Computed values

crystal, symmetry, method, remark, result
Ra2CoMoO6, Fm-3m, r²SCAN+U, -, total magnetic moment 0.00 μB/formula unit
Cu2HgHfTe4, P31, HSEsol, -, M_tot per f.u. 0.00 Bohr magnetons
LaRh3Ga2, P6/mmm, GGA-PBE, -, magnetic moment 0.00 μB/formula unit
CoSn(PO4)2, P21/m, r²SCAN+U, -, total spin moment per formula unit 0.00 μB
NpPd5Al2, I4/mmm, HSE, not the ground state, total spin moment 3.32 μB/formula unit
Ni6SiS2, I4mm, r²SCAN, -, total magnetic moment 0.00 μB/formula unit
TlCuRhCl6, C2, r²SCAN+rVV10, -, total spin moment 1.00 μB/formula unit
YFeB, P4/nmm, r²SCAN, -, total magnetic moment 1.65 μB/formula unit
InAl4As5, P21, r²SCAN+rVV10, -, magnetic moment 0.00 μB per formula unit
Mn5CoPt2, I4/mmm, MGGAC, another spin order may be lower, net moment per formula unit 20.64 μB
MnFe15, Pm-3m, r²SCAN, -, net moment 35.4 μB/formula unit
Cu2MgIn2S5, Cm, r²SCAN, -, magnetic moment per formula unit 0.00 μB
Ag8Cd15Al8RhO32, I-4, r²SCAN, the magnetic order is undecided, magnetic moment per formula unit 3.02 μB
schafarzikite-type MgSb2O4, -, HSE, -, magnetic moment 0.00 μB/formula unit
TlCu2ICl2, P21/m, r²SCAN+rVV10, -, net magnetic moment 0.00 μB per formula unit
zincblende CrSe, -, GGA-PBE, another spin order may be lower, net moment 4.0 μB/formula unit